{"formula": "a-Ge₁₅Sb₁₉Te₆₆", "xc": "HSE", "remark": "a learned potential made the glass", "calculated gap without tail states [eV]": 1.161}
{"formula": "intermetallic Ta₅RhPt₄", "sg": "P4/mmm, no. 123", "xc": "r²SCAN", "Fermi-level DOS projected onto Ta 5d orbitals (per eV per Ta atom)": 0.77, "Fermi-level DOS projected onto Rh 4d orbitals (per eV per Rh atom)": 0.34, "Fermi-level DOS projected onto Pt 5d orbitals (per eV per Pt atom)": 0.25}
{"formula": "Th₃CmO₈", "sg": "R3̄m, no. 166", "xc": "r²SCAN", "mean atoms-in-molecules (AIM) charge on Th [e]": 2.77, "mean net Bader charge per curium atom [e]": 2.34, "mean atoms-in-molecules (AIM) charge on O [e]": -1.33}
{"formula": "juangodoyite Na₂Cu(CO₃)₂", "sg": "P2₁/c, no. 14", "case": "(100) face, NaO termination above O", "xc": "r²SCAN", "occupied surface-state energy referenced to the valence band top [eV]": 0.21, "isotropic surface stress f (tensile positive) [N/m]": -0.4}
{"formula": "WHf₂Si₂C₅", "sg": "R3m, no. 160", "xc": "SG4", "mean density of states in a window of roughly ±0.2 eV centred on EF [states/eV per atom]": 0.258}
{"formula": "intermetallic Nb₃Mn₂Al₃", "sg": "Immm, no. 71", "xc": "r²SCAN + spin-orbit coupling", "magnetocrystalline anisotropy K [MJ/m³]": 0.66, "magnetic anisotropy energy (MAE) [meV per magnetic atom]": 0.26}
{"formula": "intermetallic SrAg₂Ga", "sg": "Pnma, no. 62", "xc": "r²SCAN", "rms group velocity of electrons at the Fermi energy [10⁵ m/s]": 4.29, "plasma energy along the a direction [eV]": 1.76, "plasma energy along the b direction [eV]": 3.45, "plasma energy along the c direction [eV]": 2.36}
{"formula": "potassium hafnium telluride (KHf₂Te₄)", "sg": "C2/m, no. 12", "xc": "r²SCAN+rVV10", "Im ε_inter at ħω = 3 eV": 2.8, "Im ε_inter at ħω = 5 eV": 9.0}
{"formula": "Ca₂TiSnSi₂O₁₀", "sg": "P1̄, no. 2", "case": "substitutional lithium on the calcium site, in the growth limit that most favours this defect", "xc": "r²SCAN with HSE06 band edges", "E_form (EF at midgap) [eV]": 0.73}
{"formula": "intermetallic V₃Mo₃Al", "sg": "P1̄, no. 2", "case": "(001) face, 11.4 Å thick film", "xc": "r²SCAN", "mean density of states in a window of roughly ±0.2 eV centred on EF [states/eV per atom]": 0.883}
{"formula": "BaRuO₄F", "sg": "P1̄, no. 2", "xc": "r²SCAN", "mean atomic spin moment of ruthenium including its induced spin density [Bohr magnetons]": 1}
{"formula": "BaIn2Se4", "sg": "Fddd", "case": "interstitial Se", "xc": "r²SCAN+rVV10 with HSE06 band edges", "emission FWHM at 300 K for hole capture in charge state -2 [eV]": 0.37}
{"formula": "BaSrRh2Sn2", "sg": "P4mm", "xc": "r²SCAN", "ΔEf [eV atom⁻¹]": -0.66}
{"formula": "cesium silver plutonium bromide (Cs₂AgPuBr₆)", "sg": "Fm3̄m, no. 225", "xc": "r²SCAN+rVV10", "convex hull distance ΔE_hull [meV atom⁻¹]": 0.0, "crystal binding energy relative to isolated atoms [eV atom⁻¹]": 3.45, "calculated density [g/cc]": 5.07, "formation energy per atom including spin-orbit coupling [eV atom⁻¹]": -1.708}
{"formula": "Cu2HgGeTe2S2", "sg": "Fmm2", "case": "holes", "xc": "r²SCAN + spin-orbit coupling", "remark": "The undoped crystal's own electrons and holes change the coefficient by 10 μV/K or more up to 10²⁰ per cm³ at 300 K, up to 10²⁰ at 600 K and up to 10²¹ at 900 K, and the second set's often at heavier doping and lower temperature too. Those values, of which some even have their sign reversed, hang on the overlap, and on giving electrons and holes the same relaxation time. r2SCAN can close a real gap. HSE06 gives these bands a gap of 0.40 eV", "900 K Seebeck coefficient when doped to 1e+18 carriers per cubic centimeter [μV/K]": -27, "900 K Seebeck coefficient when doped to 1e+19 carriers per cubic centimeter [μV/K]": -18, "900 K Seebeck coefficient when doped to 1e+20 carriers per cubic centimeter [μV/K]": 67, "900 K Seebeck coefficient when doped to 1e+21 carriers per cubic centimeter [μV/K]": 147}
{"formula": "In2Cr2TiS6", "sg": "C2/m", "xc": "r²SCAN shifted to the HSE06 gap", "calculated absorption onset relative to the band gap [eV]": 0.28, "absorption threshold for vertical transitions at α = 10 μm⁻¹ [eV]": 1.70, "589 nm absorption coefficient due to k-conserving transitions [per μm]": 31, "photovoltaic efficiency limit of a 0.5 μm film from direct optical transitions [%]": 21.4}